PBE+U run on Mn₃Ag₄ZnO₈ (C2/m) finished: cell volume V (32 atoms) = 385.9 Å³, volume per atom = 12.06 Å³
AM05 run on Cr₂Co (Fd3̄m) finished: unit cell volume (24 atoms) = 265.0 Å³, volume per atom = 11.04 Å³
PET-OMat-S (machine-learned potential) run on Ac₂SeSBr₂ (P4̄m2) finished: conventional cell volume (Z = 1) = 201.1 Å³, volume per atom = 33.52 Å³
PBE+D3(BJ) run on CuSbCl₂I₂ (P3m1) finished: unit cell volume = 167.0 Å³, number of atoms in the cell = 6
PET-OMat-S (machine-learned potential) run on Zr4Ni4AlGaSb2 (I-4) finished: unit cell volume (24 atoms) = 439.3 Å³, volume per atom = 18.30 Å³
MACE-MPA-0 (machine-learned potential) run on NbIr (Pmma) finished: cell volume (12 atoms) = 194.6 Å³, volume per atom = 16.22 Å³
r²SCAN run on CsIr₂Si₂ (I4/mmm) finished: unit cell volume = 242.9 Å³, number of atoms in the cell = 10, volume per atom = 24.29 Å³
r²SCAN+U run on Ni₃PoO₆ (R3) finished: unit cell volume (hexagonal axes, 30 atoms) = 328.2 Å³
WC run on Pd₄Cu₅ (I4/mmm) finished: unit cell volume (Z = 2) = 232.9 Å³, volume per atom = 12.94 Å³
r²SCAN+rVV10 run on Cs2InBTe5 (P-1) finished: conventional cell volume = 704.2 Å³, number of formula units Z = 2
MS-B86bl run on NbTa₄ (I4/mmm) finished: volume of the unit cell = 177.7 Å³, number of formula units Z = 2, volume per atom = 17.77 Å³
r²SCAN+rVV10 run on SrAg₂TeSe (P3m1) finished: cell volume = 132.8 Å³, number of atoms in the cell = 5
PBEsol run on ThOS (P4/nmm) finished: volume of the conventional unit cell (6 atoms) = 103.8 Å³
r²SCAN+rVV10 run on Ba₂SbTeSe₅ (Cmc2₁) finished: conventional cell volume = 1125 Å³, number of atoms in the cell = 36
r²SCAN+rVV10 run on LiCaH₃ (R3̄c) finished: unit cell volume (hexagonal axes) = 289.2 Å³, number of formula units Z = 6
PET-OMat-S (machine-learned potential) run on AlIn3P2AsSb (Pmm2) finished: conventional cell volume = 224.0 Å³, number of formula units Z = 1
r²SCAN run on LiTl₂GaF₆ (Fm3̄m) finished: cell volume V = 552.8 Å³, number of formula units Z = 4
PET-OMAD-S (machine-learned potential) run on BaCa₄Zn (P4/mmm) finished: unit cell volume = 221.9 Å³, number of formula units Z = 1
PET-MAD-S 1.6 (machine-learned potential) run on LaPdIn (P6̄2m) finished: cell volume = 217.4 Å³, number of atoms in the cell = 9, volume per atom = 24.16 Å³
HSE06+D3 run on MoSeS (P6̄m2) finished: cell volume V = 116.7 Å³, number of formula units Z = 2
r²SCAN run on LuRh₂B (P6₂22) finished: conventional cell volume (Z = 3) = 179.6 Å³
r²SCAN run on ThPd₄Al₈ (I4/mmm) finished: volume of the conventional unit cell (26 atoms) = 426.4 Å³
PBEsol run on zinc-blende BeSe (F-43m) finished: unit cell volume (Z = 4) = 134.9 Å³
vdW-DF-cx run on SrLaAgSn (F4̄3m) finished: unit cell volume = 469.2 Å³, number of formula units Z = 4, volume per atom = 29.32 Å³
r²SCAN run on Hf₂Pt (I4/mmm) finished: unit cell volume = 115.4 Å³, number of atoms in the cell = 6, volume per atom = 19.23 Å³
r²SCAN+rVV10 run on Ti₃Cu₃Sb₄ (R3m) finished: unit cell volume (hexagonal axes) = 586.2 Å³, number of formula units Z = 3, volume per atom = 19.54 Å³
r²SCAN run on ordered Si₀.₇₅Ge₀.₂₅C (P4̄3m) finished: volume of the conventional unit cell = 85.94 Å³, number of atoms in the cell = 8, volume per atom = 10.74 Å³
MACE-MPA-0 (machine-learned potential) run on AgLi₃ (P6₃/mmc) finished: unit cell volume = 138.6 Å³, number of formula units Z = 2, volume per atom = 17.32 Å³
r²SCAN run on Nb₄OsGe₃ (I4/mcm) finished: conventional cell volume = 514.2 Å³, number of atoms in the cell = 32, volume per atom = 16.07 Å³
r²SCAN run on CdSiPAs (Cc) finished: cell volume V = 360.6 Å³, number of formula units Z = 4
MACE-MPA-0 (machine-learned potential) run on Cs₃RbAu₂As₂ (Pm) (remark: doubtful: it relaxed to a cell whose proportions differ from the given one's by over 8%) finished: unit cell volume (8 atoms) = 304.9 Å³
r²SCAN+rVV10 run on ScInTe2 (R-3m) finished: unit cell volume (hexagonal axes) = 361.3 Å³, number of formula units Z = 3